Calculated properties

Compound	Symmetry	Method	Remark	Enthalpy of mixing ΔH<sub>mix</sub> from the P-3m1 end members PtS<sub>2</sub> and PtTe<sub>2</sub> [meV per atom]
Pt<sub>2</sub>Te<sub>3</sub>S	P-3m1	HSE06+D3(BJ)	doubtful: the cell and its end members may not have kept one structure	72.49